Simulation summary

A 2D sheet of 2H-GaS (4 layers) was studied in PET-OMat-S+D3(BJ) (machine-learned potential), where its cleavage energy equals 0.30 J/m².

Within r²SCAN+D3(BJ)-ATM, a 2D sheet of SnCuO2 (P4mm, tetragonal) (4 layers) is found to have a cleavage energy of 0.27 J/m².

A sheet of HfZrSSe3 (Pm) (1 layer) was studied in PBE+D3(BJ), where its cleavage energy equals 0.42 J/m².

A 2D sheet of rhombohedral MoS2 (2 layers) was studied in MACE-MPA-0+D3(BJ) (machine-learned potential), where its cleavage energy equals 0.62 J/m².

Within rev-vdW-DF2, a 2D sheet of Cr2O5 (Pmmn, orthorhombic) (1 layer) (remark: doubtful) is found to have a cleavage energy of 0.28 J/m².

Within r²SCAN+rVV10, a 2D sheet of PbBrI (R3m, rhombohedral) (1 layer) is found to have a cleavage energy of 0.17 J/m².

Within rev-vdW-DF2, a 2D sheet of ordered Sn0.5Ge0.5S (Pmc2_1, orthorhombic) (3 layers) is found to have a cleavage energy of 0.57 J/m².

Within LDA, a 2D sheet of NiBr2 (R-3m, rhombohedral) (1 layer) is found to have a cleavage energy of 0.23 J/m².

Within r²SCAN+D3(BJ), a 2D sheet of ordered Ga0.5Al0.5Te (P3m1, trigonal) (1 layer) is found to have a cleavage energy of 0.24 J/m².

A sheet of PtO2 (P63mc) (2 layers) was studied in PET-OMat-S+D3(BJ) (machine-learned potential), where its cleavage energy equals 0.49 J/m².

A sheet of BeCl2 (P-3m1) (2 layers) was studied in r²SCAN+D4, where its cleavage energy equals 0.18 J/m².

Within PBE+D3(BJ), a 2D sheet of BiSbSeTe2 (P2_1/m, monoclinic) (2 layers) is found to have a cleavage energy of 0.43 J/m².

Within LDA, a 2D sheet of BiSbTe3 (R3m, rhombohedral) (1 layer) is found to have a cleavage energy of 0.31 J/m².

A sheet of 1T-SnSe2 (P-3m1) (5 layers) was studied in LDA, where its cleavage energy equals 0.21 J/m².

A sheet of C2As2Te (P-3m1) (2 layers) was studied in PBE+D3(BJ), where its cleavage energy equals 0.65 J/m².

A 2D sheet of NbWS3Se (Cm, monoclinic) (1 layer) was studied in PBE+D3(BJ), where its cleavage energy equals 0.61 J/m².

Within PBE+D3(BJ), a sheet of HfTiS4 (C2/c) (1 layer) is found to have a cleavage energy of 0.46 J/m².

A sheet of Ga2TeSe (Cm) (3 layers) was studied in PBE+D3(BJ), where its cleavage energy equals 0.34 J/m².

A 2D sheet of orthorhombic SnSe (Pnma, orthorhombic) (1 layer) was studied in rev-vdW-DF2, where its cleavage energy equals 0.48 J/m².

Within PBE+D3(BJ), a 2D sheet of Bi2Sb4Se6Te3 (C2/m, monoclinic) (2 layers) is found to have a cleavage energy of 0.41 J/m².

Within SevenNet-l3i5+D3(BJ) (machine-learned potential), a 2D sheet of YOI (P4/nmm, tetragonal) (1 layer) is found to have a cleavage energy of 0.28 J/m².

Within PBE+D3(BJ), a 2D sheet of hexagonal GaTe (P6_3/mmc, hexagonal) (4 layers) is found to have a cleavage energy of 0.31 J/m².

Within r²SCAN+rVV10, a 2D sheet of PtTe (R-3m, rhombohedral) (1 layer) is found to have a cleavage energy of 0.66 J/m².

A 2D sheet of WSSe (R3m, rhombohedral) (4 layers) was studied in PBE+D3(BJ), where its cleavage energy equals 0.67 J/m².